Simulation summary

Bi3ScSe6 (P21/m), (100) surface, ending in Bi over Se; r²SCAN+rVV10; direction-averaged surface stress (tensile positive): -1.3 N/m
tetragonal ordered CdTe₀.₅Se₀.₅ (No. 115), self-trapped electron polaron; r²SCAN+rVV10 (remark: no self-trapped carrier was found); self-trapping energy E_ST: 0.00 eV